Computed values

Ta6CN2 in P-31m was studied in DFT (LDA), where its atomic volume equals 13.1 Å³/atom.

Within optB88-vdW, SnOsNbLi in F-43m, cubic is found to have a hole eff. mass (directional harmonic avg.) of 0.500 m_e, a G_VRH of 71.46 GPa, an aggregate Young's modulus Y (VRH) of 187.7 GPa, a C11 of 230.8 GPa and a C12 of 136.3 GPa.

The (1 0 3) face of neodymium oxychloride (NdOCl) in P4/nmm, tetragonal (outermost layer Cl, subsurface NdO, from the bulk band edges) was studied in DFT-HSE06 (remark: 4f levels left out), where its surface ionization potential (IP) equals 7.21 eV.

AlIrNbLi in F-43m, cubic was studied in r2SCAN shifted to the HSE06 gap, where its direct contribution to the absorption coefficient at 589 nm equals 34 per μm and its ideal solar conversion efficiency of a 0.5 micron thick PV cell without phonon-assisted absorption equals 9.0 %.

Within r2SCAN+rVV10 and HSE06, C6H8MnO4S2 in P21212, orthorhombic is found to have an ε∞ of 2.92, an ionic permittivity of 1.51, an optical index n of 1.71, a refractive index anisotropy (Δn) of 0.107, a sub-bandgap reflectance of 0.068 and an electronic dipole polarizability of 19.4 Å³ per formula unit.

Within r2SCAN with HSE06 band edges, a W vacancy (V_W) in W3ZrFr2O12 in C2, monoclinic (2b (0, 0.48, 0.5)) (remark: further charges may be stable) is found to have a (−/+) thermodynamic transition level above the valence band edge of 2.08 eV, a (−/+) thermodynamic transition level below the conduction band edge of 2.30 eV, a (4−/−) thermodynamic transition level above the valence band edge of 2.46 eV and a (4−/−) thermodynamic transition level below the conduction band edge of 1.92 eV.

C22H32Na2O16 in P-1, triclinic was studied in r2SCAN+rVV10, where its C45 equals 3.5 GPa, its C46 equals 4.4 GPa and its C56 equals 1.1 GPa.

FeCrV2 in Fm-3m, cubic was studied in DFT-r2SCAN, where its C11 equals 259 GPa, its C12 equals 39.6 GPa and its C44 equals 87.6 GPa.

Within DFT-r2SCAN, GaPOS3 in P1, triclinic (remark: signs depend on the cell's orientation) is found to have an electronic contribution to the electro-optic coefficient r52 of -2.48 pm/V, an electronic contribution to the electro-optic coefficient r41 of -2.27 pm/V, an electronic contribution to the electro-optic coefficient r63 of -2.32 pm/V, an electronic contribution to the electro-optic coefficient r22 of -1.94 pm/V, an electronic contribution to the electro-optic coefficient r51 of -1.18 pm/V and an electronic contribution to the electro-optic coefficient r23 of 1.12 pm/V.

Within DFT-PBEsol, Au2Mo2CO2 (0001) in R-3m, rhombohedral is found to have a work function φ of 7.12 eV.

Experimentally, KFe(SO4)2 (C2/m) has a density of 2.92 g/cm³ (yavapaiite, calculated from X-ray cell). yavapaiite (potassium iron(III) sulfate) was studied in r2SCAN+U, where its convex hull distance ΔE_hull equals 0.0 meV/atom and its crystallographic density Dx equals 2.88 g/cm^3.

Within r2SCAN+rVV10, ZnSr2SbAs in Cmc21, orthorhombic is found to have a formation enthalpy of -1.06 eV per atom.